First-principles data

We ran PBE+D3(BJ) on WMoSe4 (C2/m) and found that its cell volume (24 atoms) is 475.4 Å³ and its volume per atom is 19.81 Å³.
When S4 Si1 Zr1 (I4_1/amd) is calculated with PET-OMat-S (machine-learned potential), the cell volume (Z = 4) is 518.2 Å³.
We ran r2SCAN+rVV10 on Ca35TaN12Te18 (P1) and found that its cell volume (66 atoms) is 1621 Å³ and its volume per atom is 24.56 Å³.
When Ag7AsS6 (P213) is calculated with optB86b-vdW, the cell volume is 1141 Å³ and the number of formula units Z is 4.
When Al8 Au2 Pd1 Y4 Zn1 (Cm) is calculated with GGA-PBEsol, the cell volume (Z = 2) is 600.0 Å³.
We ran r²SCAN on Pd7 Rh1 (Fm-3m) and found that its cell volume is 476.0 Å³ and its number of formula units Z is 4.
When ordered InSe0.5S0.5 (Cm) is calculated with PET-OMat-S+D3(BJ) (machine-learned potential), the cell volume is 666.0 Å³, the number of atoms in the cell is 24 and the volume per atom is 27.75 Å³.
We ran MACE-MPA-0 (machine-learned potential) on O6 Sn2 Ti1 Zr1 (P4mm) (remark: doubtful: it relaxed to a cell whose proportions differ from the given one's by over 8%) and found that its cell volume is 150.1 Å³, its number of atoms in the cell is 10 and its volume per atom is 15.01 Å³.
When LuSeH (P-6m2) is calculated with SCAN, the cell volume (Z = 1) is 45.89 Å³.
When O3 Se1 Zn2 (Pn-3m) is calculated with r²SCAN, the cell volume (Z = 2) is 149.4 Å³.
When Zn2SnGeN4 (I-4) is calculated with HSE, the cell volume is 197.9 Å³ and the number of formula units Z is 2.
When Hg1 Pb2 S1 Te2 (Imm2) is calculated with r²SCAN, the cell volume is 363.1 Å³ and the number of atoms in the cell is 12.
When Mg3 Se16 Sn1 Zn12 (I-43m) is calculated with r2SCANh, the cell volume (Z = 2) is 1548 Å³.
When Al2 Cd1 Se6 Zn2 (P1) is calculated with DFT-LDA, the cell volume (11 atoms) is 265.3 Å³.
When O6 Pb1 Ra1 Te1 (P312) is calculated with HSE, the cell volume is 154.3 Å³ and the number of formula units Z is 1.
When Hg3 S2 Se1 (P31m) is calculated with r²SCAN, the cell volume is 326.3 Å³ and the number of formula units Z is 2.
We ran r²SCAN on Hf6P2S (C2/m) and found that its cell volume is 333.2 Å³ and its number of formula units Z is 2.
We ran r²SCAN on Ge4 N8 Si1 Sn1 (R3m) and found that its cell volume (hexagonal axes, 42 atoms) is 426.7 Å³.
We ran GGA-PBEsol on In2Al2P3Sb (Cm) and found that its cell volume is 393.9 Å³ and its number of atoms in the cell is 16.
We ran HSE06+D3 on Li2SiS3 (Cmc21) and found that its cell volume is 441.1 Å³ and its number of atoms in the cell is 24.
When rutile IrO2 is calculated with DFT-LDA, the cell volume (6 atoms) is 61.75 Å³ and the volume per atom is 10.29 Å³.
We ran GGA-PBEsol on A15 V3Pb and found that its cell volume is 121.8 Å³ and its number of formula units Z is 2.
When K1 Mo1 O4 (I4_1/a) is calculated with PET-OMat-S (machine-learned potential), the cell volume is 412.1 Å³, the number of formula units Z is 4 and the volume per atom is 17.17 Å³.
We ran r2SCAN+rVV10 on Nb2 O7 Zr1 (P2_1/c) and found that its cell volume (40 atoms) is 473.2 Å³ and its volume per atom is 11.83 Å³.
When Li2PdBr6 (P-31m) is calculated with r2SCAN+rVV10, the cell volume is 227.2 Å³ and the number of formula units Z is 1.
When Ba1 Ga2 Ir1 Rh1 (I-4m2) is calculated with DFT-LDA, the cell volume (Z = 2) is 192.4 Å³ and the volume per atom is 19.24 Å³.
We ran GGA-PBE on ordered Ru2Si0.5Ge0.5 (P-6m2) and found that its cell volume is 83.09 Å³ and its number of atoms in the cell is 6.
We ran r2SCAN+rVV10 on Al1 In1 Mg1 S4 (P4_122) and found that its cell volume is 570.6 Å³ and its number of atoms in the cell is 28.
When Al1 Lu2 O6 Sc1 (R-3) is calculated with GGA-PBEsol, the cell volume (hexagonal axes) is 335.8 Å³, the number of atoms in the cell is 30 and the volume per atom is 11.19 Å³.
We ran r²SCAN on Ga5 Ni2 Y4 (P2/m) and found that its cell volume is 222.2 Å³, its number of formula units Z is 1 and its volume per atom is 20.20 Å³.
When CaAg2Se2 (P-3m1) is calculated with vdW-DF-C09, the cell volume (5 atoms) is 112.9 Å³.
We ran MACE-MPA-0 (machine-learned potential) on Ir1 Rh1 Ti1 (P2/c) and found that its cell volume (24 atoms) is 351.1 Å³.